Computed values

## CaAuGa4 in Cmcm
r²SCAN results
calculated bandgap: 0.0 eV

## Cu3AsSe2S2 in C2
r²SCAN results
calculated bandgap: 0.0 eV

## Ca2Ag2F7 in C2/m
HSE results
calculated bandgap: 0.2 eV

## MoRuIrO6 in P-3m1, at 6 GPa
HSE results
calculated bandgap: 0.0 eV

## Li$_{4}$Tm$_{3}$YSe$_{8}$ in R$\bar{3}$m
r²SCAN results
remark: 4f levels left out
calculated bandgap: 2.0 eV

## Au2Cu2SnSb in I4mm, +2% biaxial strain in the (001) plane
HSE results
calculated bandgap: 0.0 eV

## In$_{2}$Ga$_{2}$AlAs$_{5}$ in R3m, on the lattice of In2Ga2AlP5
HSE12 results
calculated bandgap: 1.6 eV

## CrMoSe$_{2}$S$_{2}$ in P$\bar{6}$m2
r²SCAN+rVV10 results
calculated bandgap: 0.3 eV

## CaLa$_{2}$SnO$_{6}$ in R$\bar{3}$
G0W0 with spin-orbit coupling results
calculated bandgap: 6.7 eV

## Ta$_{2}$Nb$_{3}$V in R$\bar{3}$m
LAK results
calculated bandgap: 0.0 eV

## Mg2BeN2 in I4/mmm
evGW0 results
calculated bandgap: 3.7 eV

## C18H15NO2 in P21
HSE06+D3 results
calculated bandgap: 4.4 eV

## NaIrTl2H6 in P-3m1
HSE results
calculated bandgap: 2.8 eV

## MgCdZn$_{2}$S$_{4}$ in R3m
DSH+SOC results
calculated bandgap: 3.5 eV

## Nb$_{2}$Ta in C2/m, +1% uniaxial strain along [100]
HSE results
calculated bandgap: 0.0 eV

## Fe$_{3}$CoPtNi$_{7}$ in Pmmm
HSE12s results
calculated bandgap: 0.0 eV

## ScGe2TaO6 in Amm2
TASK results
calculated bandgap: 4.2 eV

## SrCaAuAg in Amm2
GGA-PBEsol results
calculated bandgap: 0.0 eV

## Ge$_{3}$W$_{4}$Se$_{3}$S$_{8}$ in P3
HSE results
calculated bandgap: 1.6 eV

## C$_{2}$H$_{16}$B$_{9}$N in P2$_{1}$
HSE results
calculated bandgap: 4.5 eV

## PbB2SnO6 in R-3, +3% uniaxial strain along [0001], other dimensions held
HSE results
calculated bandgap: 4.9 eV

## Ta$_{2}$TiVC$_{4}$ in Pmm2
r²SCAN results
calculated bandgap: 0.0 eV

## Cu$_{2}$Al$_{2}$SeS$_{3}$ in C2, +2% uniaxial strain along [010], other dimensions held
HSE results
calculated bandgap: 2.8 eV

## HfTi2O, (100) film, about 9 Å thick (on the ordered crystal's own axes), with Mo for the outermost Ti
HSEsol+SOC results
calculated bandgap: 0.0 eV